KNi4Be2As2 [P4/mmm]
functional: PBEsol with the coupling to phonons
Sommerfeld coefficient: 12.51 mJ/(mol K²)